Calculated properties

Crystal & Case & Theory & Remark & Change in electron barrier height upon doping [eV] \\
\hline
scandium substitution for cobalt at the CoSi2(001)/Si(001) interface with half an atomic plane of Co & 1.69×10¹⁴/cm² & HSE & another sort of site lies lower; a lone dopant may differ; an idealized interface; the same calculation in r2SCAN failed its lab check & -0.52 \\